MgZr2O5 (Cmcm); rigid-ion Morse (force field); cell volume V (32 atoms) 442.0 Å³; volume per atom 13.81 Å³
vanadium dioxide (I41/amd); PET-OMat-S (machine-learned potential); unit cell volume 136.9 Å³; number of atoms in the cell 12